LaB₆ (111)/BaCO₃ (100) stack | r2SCAN+rVV10 | shortest nearest-neighbor distance across the interface: 2.41 Å | interfacial dipole shift: 0.53 eV
Fd-3m YNi2(111) on Fd-3m C(111) | r2SCAN+rVV10 | shortest nearest-neighbor distance across the interface: 2.08 Å
TiAl₃ (001)/SrO (100) stack, lattice match 2 | r2SCAN+rVV10 | shortest nearest-neighbor distance across the interface: 2.12 Å | interfacial dipole shift: 4.11 eV
TaC (100)/HfS₂ (0001) stack | r2SCAN+rVV10 | shortest nearest-neighbor distance across the interface: 2.71 Å | interfacial dipole shift: -1.54 eV
Au (111)/RbErS₂ (0001) stack, lattice match 2 | r2SCAN+rVV10 | shortest nearest-neighbor distance across the interface: 3.44 Å | interfacial dipole shift: 3.41 eV
Ni₃Sn₄ (001)/Mg₃NF₃ (100) stack | r2SCAN+rVV10 | shortest nearest-neighbor distance across the interface: 2.32 Å | interfacial dipole shift: 1.36 eV
Fm-3m NbN(100) on Ia-3 AgSbF6(100) | r2SCAN+rVV10 | shortest nearest-neighbor distance across the interface: 1.95 Å | interfacial dipole shift: -2.14 eV
HfIr₃ (100)/Ba₃GeO (010) stack | r2SCAN+rVV10 | shortest nearest-neighbor distance across the interface: 2.29 Å | interfacial dipole shift: 2.68 eV